Computed values

tetragonal Ru2WTi (space group P4/mmm) was studied in DFT-PBE, where its cell volume V (Z = 1) equals 59.07 Å³ and its volume per atom equals 14.77 Å³.
orthorhombic SnTi2Ba3O9 (space group Cmmm) was studied in SevenNet-0 (machine-learned potential), where its cell volume V equals 409.3 Å³ and its number of formula units Z equals 2.
trigonal W2TaN3 (space group P3121) was studied in DFT-r2SCAN, where its cell volume V (Z = 3) equals 213.1 Å³.
rhombohedral Al5GaN6 (space group R32) was studied in MACE-MPA-0+D3(BJ) (machine-learned potential), where its cell volume V (hexagonal axes) equals 356.8 Å³ and its number of formula units Z equals 3.